First-principles data

Calculations on cubic Co2O3 (cobalt oxide) (Ia-3, No. 206) with r²SCAN yield a unit-cell volume of 695.3 Å³, a number of formula units Z of 16 and a volume per atom of 8.691 Å³. Calculations on hexagonal Ti3SiC2 (P63/mmc, No. 194) with B3LYP yield a unit-cell volume (12 atoms) of 145.8 Å³ and a volume per atom of 12.15 Å³. Calculations on TaPd8 (I4/mmm) with GGA-PBEsol yield a unit-cell volume of 264.7 Å³, a number of atoms in the cell of 18 and a volume per atom of 14.71 Å³. With PET-OMat-S (machine-learned potential), we obtain for tetragonal RbLi2BaSe4 (rubidium lithium barium selenide) (I4mm, No. 107) a unit-cell volume (16 atoms) of 426.2 Å³ and a volume per atom of 26.64 Å³. With N12, we obtain for monoclinic CsVBr6 (cesium vanadium bromide) (C2/m, No. 12) a unit-cell volume of 609.6 Å³ and a number of formula units Z of 2. With HSE, we obtain for Na4CdS3 (Imm2) a unit-cell volume (Z = 2) of 392.6 Å³. Calculations on orthorhombic Ac2RuZn intermetallic (Amm2, No. 38) with GGA-PBEsol yield a unit-cell volume (Z = 2) of 213.6 Å³. Calculations on stannite CdAg2GeSe4 with GGA-PBEsol yield a unit-cell volume (Z = 2) of 411.1 Å³.